DFT results

formula & space group & method & result \\
\hline
InPdCoTi & P4/nmm & PBEsol & total spin moment 0.48 μB/formula unit \\
ZrCu$_2$GeO$_6$ & P2/c & r2SCAN & magnetic moment per formula unit 0.00 μB \\